Calculated properties

Tl2NpBr6 (space group P-31m); r2SCAN+rVV10; spin splitting between the valence band edges 0.45 eV; opposite-spin CBM relative to the overall CBM 0.58 eV
C4H13N3NiO6V2 (space group P-1); r2SCAN+rVV10; spin splitting between the valence band edges 0.52 eV; opposite-spin CBM relative to the overall CBM 0.02 eV
hexagonal HoMnO3 (space group P6_3cm); r2SCAN+U; spin splitting between the valence band edges 0.47 eV; opposite-spin CBM relative to the overall CBM 0.61 eV
KLi2PbF8 (space group P-1); r2SCAN meta-GGA; spin splitting between the valence band edges 0.40 eV; opposite-spin CBM relative to the overall CBM 1.25 eV
TlEuI3 (space group Cmcm); r2SCAN+rVV10; spin splitting between the valence band edges 2.51 eV; opposite-spin CBM relative to the overall CBM 0.28 eV
Mn3PtO8 (space group R-3m); r2SCAN+U+rVV10; spin splitting between the valence band edges 0.29 eV; opposite-spin CBM relative to the overall CBM 0.78 eV
PuH2CP2O6 (space group C2/m); r2SCAN+U; spin splitting between the valence band edges 0.20 eV; opposite-spin CBM relative to the overall CBM 1.07 eV
NaLiPaCl6 (space group P-31c); r2SCAN+rVV10; spin splitting between the valence band edges 3.07 eV; opposite-spin CBM relative to the overall CBM 0.33 eV
Rb4La3NpSe8 (space group R-3m); r2SCAN+rVV10; spin splitting between the valence band edges 1.26 eV; opposite-spin CBM relative to the overall CBM 0.14 eV
C30H24Mo4N6Ni2O14 (space group P-1); r2SCAN+rVV10; spin splitting between the valence band edges 0.32 eV; opposite-spin CBM relative to the overall CBM 0.02 eV
lindgrenite (Cu3Mo2O8(OH)2); r2SCAN+U; spin splitting between the valence band edges 0.03 eV; opposite-spin CBM relative to the overall CBM 0.14 eV
Bi6MnTe10 (space group R-3m); r2SCAN+rVV10; spin splitting between the valence band edges 0.02 eV; opposite-spin CBM relative to the overall CBM 0.01 eV